Computed values

We ran BLYP on CaO$_{2}$ (#33) and found that its unit cell volume is 160.1 Å³ and its number of atoms in the cell is 12.

When ordered InP$_{0.75}$As$_{0.25}$ (#121) is calculated with r2SCAN meta-GGA, the unit cell volume (16 atoms) is 422.3 Å³.

We ran HSE06 hybrid DFT on antiperovskite Sc3AlC (Pm-3m) and found that its unit cell volume (Z = 1) is 90.95 Å³.

When LiZr$_{3}$Pd$_{2}$N (#123) is calculated with r2SCAN meta-GGA, the unit cell volume is 111.9 Å³, the number of formula units Z is 1 and the volume per atom is 15.98 Å³.

We ran DFT (PBE) on PdNiSi2 (Pmc21) and found that its unit cell volume (Z = 2) is 109.0 Å³ and its volume per atom is 13.63 Å³.

We ran MACE-MPA-0 (machine-learned potential) on zircon DyVO$_{4}$ and found that its unit cell volume (24 atoms) is 333.5 Å³.

When InScO3 (P3m1) is calculated with DFT (PBE), the unit cell volume is 61.10 Å³ and the number of formula units Z is 1.

We ran r2SCAN meta-GGA on Ge$_{4}$Si$_{4}$B$_{9}$As$_{8}$N$_{9}$ (#156) and found that its unit cell volume is 587.2 Å³ and its number of atoms in the cell is 34.